Formula, Space group, measured, Functional, Remark, Heat of formation [eV per atom]
SnBaRb₂Po₄, "I4̄2m, tetragonal", -, r2SCAN+rVV10, -, -1.0
ZrW8Al, P4/m, -, DFT-PBE, -, 0.0
WHgO₄, "C2/c, monoclinic", formation enthalpy -937 kJ/mol (298 K), r2SCAN+D4, -, -1.7
TiAgCuRu, P4mm, -, DFT-PBE, doubtful: it includes the strain energy of another functional's geometry, -0.1